Simulation summary

Formula & Symmetry & Functional & Result \\
\hline
LiNbO3-type SnZnO$_{3}$ & - & HSE06 hybrid DFT & magnetic moment 0.00 μB/formula unit \\
MnRbS$_{2}$ & C2/c & r2SCAN+rVV10 & net magnetic moment 0.00 μB/formula unit \\
B$_3$CuMn$_2$O$_{12}$ & C2 & DFT (PBE) & magnetic moment 0.00 μB/formula unit \\
MnPd2Sn & Fm-3m & AM05 & total spin moment per formula unit 4.17 μB \\